compound & symmetry & case & functional & remark & result & measured \\
\hline
Ag$_{3}$P$_{2}$O$_{7}$ & Imma & - & r²SCAN & - & bulk modulus 69 GPa & - \\
PdPtNi$_{4}$B$_{2}$ & Amm2 & +1.6% biaxial strain in the (001) plane & HSE & doubtful: it relaxed to a cell whose proportions differ from the given one's by over 8% & volume 10.5 Å³ per atom & - \\
GaAlTe$_{2}$Se & Cc & - & LDA & - & theoretical band gap 1.25 eV & - \\
CdSO₄·H₂O & P2₁/c & Cl substituting for O, Wyckoff site 4e at 0.28, 0.1, 0.23, growth conditions giving the lowest defect formation energy & r2SCAN with HSE06 band edges & - & formation energy with Fermi level at valence band top (charge +1) -1.31 eV; formation energy with Fermi level at valence band top (charge -1) 6.22 eV & - \\
zircon-type LuVO4 & I41/amd & O vacancy & HSE & further charges may be stable & transition level above valence band (+1/0) 3.69 eV & - \\
MnTaV$_{2}$O$_{8}$ & Cmmm & - & r2SCAN+U & - & field gradient Vzz (Mn) 4.72 ×10²¹ V/m²; field gradient's asymmetry (Mn) 0.14; quadrupole coupling size (Mn) 37.6 MHz; highest NQR line (Mn) 11.3 MHz; field gradient Vzz (Ta) -17.8 ×10²¹ V/m²; field gradient's asymmetry (Ta) 0.69 & - \\
Ti$_{3}$SiCN & P-3m1 & - & r²SCAN & - & interband ε2 (0.5 eV) 58; interband ε2 (0.75 eV) 50; interband ε2 (1 eV) 51; interband ε2 (1.25 eV) 41; interband ε2 (1.5 eV) 31; interband ε2 (2 eV) 19 & - \\
Sc$_{4}$Rh$_{5}$Al & P4/mmm & - & r²SCAN & - & reflectance (450 nm) 32 %; reflectance (550 nm) 45 %; reflectance (633 nm) 55 %; reflectance (650 nm) 56 % & - \\
MgRh$_{2}$Ga & P4/mmm & - & r²SCAN & - & density 8.86 g/cm³; energy above competing phases 19 meV/atom; cohesive energy 4.57 eV/atom; states at Fermi level 0.27 per eV per atom & - \\
VMnGaC & P-3m1 & - & r²SCAN & - & formation energy -0.38 eV per atom & - \\
MgCuIn & I4mm & - & GGA-PBEsol & - & lowest optical phonon at the zone centre (negative if imaginary) 107.3 cm⁻¹ & - \\
Zr$_{4}$Mo$_{2}$In$_{3}$C$_{3}$ & C2/c & - & r²SCAN & - & field gradient Vzz (Mo) 3.27 ×10²¹ V/m²; field gradient's asymmetry (Mo) 0.78; quadrupole coupling size (Mo) 1.74 MHz; highest NQR line (Mo) 0.477 MHz & - \\
Mn$_{3}$Ti(PO$_{4}$)$_{4}$ & Pm & - & r2SCAN+U shifted to the HSE06 gap & - & refractive index at long wavelengths 1.97; electronic permittivity 3.88; refractive index at 589 nm 1.83; birefringence at long wavelengths 0.220; birefringence at 589 nm 0.310; onset of direct absorption at 1 per μm 1.61 eV & - \\
LiAg$_{2}$GaF$_{6}$ & P2$_{1}$/c & - & r²SCAN & - & electron effective mass 0.49 electron masses & - \\
scandium bromide & R-3c & - & r2SCAN+rVV10 & - & formation energy -1.88 eV per atom & ScBr3 (R-3): formation enthalpy -170 kcal/mol (298 K) \\
Fd-3m Si(111) on F-43m BAs(110) & - & - & r2SCAN+rVV10 & - & shortest distance across 2.05 Å & - \\
FrCuMgSe$_{2}$ & Cmme & - & HSE & - & theoretical band gap 3.26 eV & - \\
InAl$_{2}$NP$_{2}$ & Imm2 & - & SevenNet-0 (machine-learned potential) & without LO-TO splitting & highest zone-center phonon 561 cm⁻¹ & - \\
ErMoO$_{4}$F & P2$_{1}$/c & - & r²SCAN & - & shear modulus 43.6 GPa; Young's modulus 114 GPa; Poisson ratio 0.31; density 6.04 g/cm³; hydrostatic bulk modulus 97.7 GPa; universal anisotropy index 0.11 & - \\
CuPtAsS$_{2}$ & Cmc2$_{1}$ & hole transport & r2SCAN + SOC & The undoped crystal's own electrons and holes change the coefficient by 10 μV/K or more up to 10²⁰ per cm³ at 300 K, up to 10²⁰ at 600 K and up to 10²¹ at 900 K, and the second set's often at heavier doping and lower temperature too. Those values, of which some even have their sign reversed, hang on the overlap, and on giving electrons and holes the same relaxation time. r2SCAN can close a real gap. HSE06 gives these bands a gap of 0.43 eV & highest power factor over relaxation time (300 K) 2.7 ×10¹⁰ W/(m K² s); highest power factor over relaxation time (600 K) 12 ×10¹⁰ W/(m K² s); highest power factor over relaxation time (900 K) 22 ×10¹⁰ W/(m K² s) & - \\
Na$_{8}$Ga$_{2}$O$_{7}$ & P2$_{1}$/c & vacancy on the Na sublattice ($\mathrm{V_{Na}}$), site 4e at 0.16 0.5 0.48 & HSE & further charges may be stable & transition level above valence band (0/-1) 0.87 eV; transition level below conduction band (0/-1) 3.11 eV & - \\
LaAgZnAs2 & P3m1 & - & r²SCAN & - & bulk over shear modulus 4.15; longitudinal sound speed 3.81 km/s; transverse sound speed 1.63 km/s; mean sound speed 1.84 km/s; Debye temperature 193 K; minimum lattice thermal conductivity 0.49 W/(m K) & - \\
BiAlTeO$_{6}$ & P312 & - & r²SCAN & - & shear modulus 77 GPa; Young's modulus 199 GPa & - \\
TiRh2Pd & P4/mmm & - & r²SCAN & - & field gradient Vzz (Ti) -0.55 ×10²¹ V/m²; field gradient's asymmetry (Ti) 0.00; quadrupole coupling size (Ti) 3.29 MHz; highest NQR line (Ti) 0.705 MHz; field gradient Vzz (Rh) -3.69 ×10²¹ V/m²; field gradient's asymmetry (Rh) 0.31 & - \\